First-principles data

[HSE] a-O-Zr-Si (16.7 at.% Zr and 16.7 at.% Si, balance O), electrons trapped by the film itself (remark: this method missed its lab check; a learned potential made the glass): standard deviation over sites of the vertical charge transition level above the VBM, charge -1 to 0 = 0.25 eV, standard deviation over sites of the vertical charge transition level above the VBM, charge -2 to -1 = 0.82 eV
[HSE] a-Si-N-O (40 at.% N and 20 at.% O, balance Si), palladium incorporated on the silicon site (remark: this method missed its lab check in oxides; a learned potential made the glass): standard deviation over sites of the vertical charge transition level above the VBM, charge -1 to -2 = 0.34 eV, standard deviation over sites of the vertical charge transition level above the VBM, charge -2 to -1 = 0.41 eV